Simulation summary

formula	space group	case	method	result
Sc₃TiN₄	P2/c, No. 13	lattice parameters set to Sc₃CrN₄ values	PBEsol+DMFT	electronic heat capacity coefficient 3.784 mJ/(mol K²)
Zr2InN	P63/mmc	-	r2SCAN, quasi-harmonic to first order, at constant pressure, with the electrons' part, if any	r2SCAN isobaric heat capacity at 300 K 90.0 J/(mol K)
V2GeO6	C2/m	-	PBEsol+DMFT	electronic heat capacity coefficient 154.89 mJ/(mol K²)
SmCrTeO6	P-31c	-	r2SCAN+U	Cv(50 K) 23.4 J/(mol K); Cv(100 K) 61.2 J/(mol K); Cv(200 K) 125.1 J/(mol K); Cv(298 K) 163.8 J/(mol K); Cv(600 K) 205.2 J/(mol K); Cv(1000 K) 216.9 J/(mol K)
Ba₃NbAs₃O	Pnma, No. 62	-	r2SCAN+rVV10	Cv(50 K) 84.0 J/(mol K); Cv(100 K) 137.6 J/(mol K); Cv(200 K) 173.6 J/(mol K); Cv(298 K) 185.6 J/(mol K); Cv(600 K) 195.2 J/(mol K); Cv(1000 K) 198.4 J/(mol K)
Sr₂TeF₂	I4/mmm, No. 139	-	r²SCAN	vibrational entropy at 50 K 21.0 J/(mol K); vibrational entropy at 100 K 62.5 J/(mol K); vibrational entropy at 200 K 128.5 J/(mol K); vibrational entropy at 298 K 174.0 J/(mol K); vibrational entropy at 600 K 258.0 J/(mol K); vibrational entropy at 1000 K 321.0 J/(mol K)
ordered NbTe₀.₅Se₁.₅	P3m1, No. 156	-	r2SCAN+rVV10	convex hull distance ΔE_hull 21 meV per atom; cohesive energy per atom 4.91 eV/atom; D(EF) 0.37 per eV per atom; unrenormalized Sommerfeld coefficient γ0 2.58 mJ/(mol K²); theoretical density 6.44 g/cm^3; ΔEf with SOC -0.881 eV/atom
Y₃IrPd₂In₃	P6̄2m, No. 189	-	r²SCAN	convex hull distance ΔE_hull 24 meV per atom; cohesive energy per atom 4.73 eV/atom; D(EF) 0.72 per eV per atom; unrenormalized Sommerfeld coefficient γ0 15.30 mJ/(mol K²); theoretical density 8.63 g/cm^3; ΔEf with SOC -0.848 eV/atom